DFT results

- AgMg₂GaTe₄ [I4̄2m], Li_{Mg}, under the most favorable growth conditions for the defect: r²SCAN+rVV10 with HSE06 band edges (remark: further charges may be stable) formation energy (charge 0, Fermi level at VBM) 0.81 eV, formation energy (charge -1, Fermi level at VBM) 1.15 eV
- Y₂ScInC [P4/mmm]: DFT-r2SCAN αs (opaque sample) 54 %, light transmittance τv of a 10 nm layer 22 %, width of the hyperbolic frequency range 0.00 eV, mean ε2 over 800–2500 nm (interband only, no Drude term) 16